Computed values

r²SCAN+rVV10 shifted to the HSE06 gap predicts that Ca2InGaTe5 (space group Cmc21) has a calculated absorption threshold measured from the band-gap energy of 0.23 eV, a direct-transition absorption onset at α = 10 × 10⁴ cm⁻¹ of 1.82 eV, a direct absorption coefficient at 589 nm of 17 per μm and an ideal solar cell efficiency for a 0.5 μm thick absorber with direct absorption only of 25.3 %.
GGA-PBEsol gives BeMgCd2Te4 (space group P-42m) a minimum optical phonon frequency ω_min at the Γ point (imaginary modes negative) of 35.90 cm^-1, an orientationally averaged electronic relative permittivity ε_r,∞ of 7.686, a polarization-averaged long-wavelength refractive index of 2.772 and a birefringence (n_e − n_o) of 0.018.
r²SCAN gives Mg3Al14O24 (space group Cm) (at 600 K) a lattice thermal conductivity κ_L in the a direction of 8.9 W/(m K), a κ_L,b of 11 W/(m K) and a c-axis phonon thermal conductivity k_ph of 8.5 W/(m K).
GGA-PBEsol gives KIF (space group I4/mmm) an E_f of -1.86 eV atom⁻¹.
r²SCAN predicts that Y2Zr8O19 (space group P-4m2) has a ρ of 5.89 g/cm^3.
r²SCAN+rVV10 with HSE06 band edges gives a P self-interstitial in Sr2CaP2 (space group Ibam) (remark: further charges may be stable) a (-/+) level relative to the valence band maximum of 0.65 eV and a (-/+) level's depth below the conduction band minimum of 1.31 eV.
GGA-PBEsol predicts that Na5LiTePo2 (space group Imm2) has an E_f of -0.80 eV atom⁻¹.
r²SCAN+rVV10 gives Ra2US4 (space group Pbam) a depth of the other spin channel's band edge below the valence band maximum of 1.58 eV and an energy of the other spin channel's band edge above the conduction band minimum of 0.80 eV.